First-principles data

orthorhombic Ca3Pd3Sn (#63) | r2SCAN meta-GGA | imaginary part of the interband dielectric function at 3 eV: 6.4 | imaginary part of the interband dielectric function at 5 eV: 4.6
La2MgPt4Si3 (P-4m2), (001) surface, ending in half a plane of Pt over La | r2SCAN meta-GGA | workfunction: 3.31 eV
Bi4CoAl7O18 (P2), (001) surface, ending in Bi (out of BiAl) over 2 O, Al (out of BiAl), O, O and Al2O and, on the other side, ending in Bi (out of BiAl) over 2 O, Al (out of BiAl), O, O and CoAlO | r2SCAN+U | surface energy averaged over both terminations: 0.93 J/m^2 | onset of empty surface states below the bulk CB edge: 0.92 eV | isotropic part of the mean tensile surface stress: 1.7 N/m
6R-tantalum disulfide (#160) | r2SCAN+rVV10 | energy of exfoliation: 24.5 meV/Å²
Li3Np2TiS6 (C2/m) | r2SCAN meta-GGA | hole effective mass along the a axis: 1.6 mₑ | m_h* (∥ b): 3.2 mₑ
hexagonal ruthenium monoboride (RuB) (#187) | r2SCAN meta-GGA | hyperbolic spectral bandwidth Δ(ħω): 0.27 eV | interband ε_2 averaged over 800–2500 nm: 7.3
monoclinic C10H10N2O2S (#9) | r2SCAN+rVV10 | m_n* at 16° to the bc-plane normal: 1.8 mₑ | electron effective mass along the b axis: 4.2 mₑ | effective mass of electrons at an angle of 16° to the crystallographic c axis: 28 mₑ
tetragonal ZrTaSi (#139), +1.5% shear strain between [001] and [100] | DFT (PBEsol) | lowest zone-center optical phonon frequency (negative if imaginary): 137.1 cm⁻¹